## Ir5Pt4 in I4/mmm, tetragonal
r2SCAN results
formation energy: 0.08 eV/atom

## CsLi2Br3 in Pbcn, orthorhombic
r2SCAN+rVV10 results
formation energy: -1.84 eV/atom

## PbGe5Si2 in P3m1, trigonal
PBEsol results
formation energy: 0.14 eV/atom

## AgScSnS4 in Imma, orthorhombic
r2SCAN results
formation energy: -1.04 eV/atom

## BaAl2ZrO6 in Pbcn, orthorhombic
r2SCAN results
formation energy: -3.36 eV/atom

## Nb5Mo3 in P4/mmm, tetragonal
PBEsol results
remark: doubtful: it relaxed to a cell whose proportions differ from the given one's by over 8%
formation energy: -0.11 eV/atom

## Ca2GaSnN3 in P21/m, monoclinic
r2SCAN results
formation energy: -0.71 eV/atom

## Y4N2Te2S in C2/m, monoclinic
r2SCAN results
formation energy: -1.96 eV/atom

## Sc4ZrTiO2 in P-3m1, trigonal, superlattice with a 2 + 2 repeat
r2SCAN results
formation energy: -1.58 eV/atom

## Ba2Sr3Ca2 in C2/m, monoclinic
r2SCAN results
formation energy: 0.00 eV/atom

## Ag5Tl3 in C2/m, monoclinic
PBEsol results
remark: doubtful: the cells may differ in a second way, such as a distortion that only some of them made, so their differences needn't come from the stated change
formation energy: 0.11 eV/atom

## BaIrGa2 in Cmmm, orthorhombic
r2SCAN results
formation energy: -0.49 eV/atom

## Mg3RuPd2Sn3 in P-62m, hexagonal
PBEsol results
formation energy: -0.46 eV/atom

## NbOCl3 in P42/mnm, tetragonal
r2SCAN+rVV10 results
formation energy: -1.97 eV/atom
observed: formation enthalpy = -879.5 kJ/mol (298 K)

## LiSb3O4Br2 in Amm2
LDA results
remark: doubtful: it includes the strain energy of another functional's geometry
formation energy: -1.60 eV/atom

## YPdPtAg in Pmmm
r2SCAN results
formation energy: -0.78 eV/atom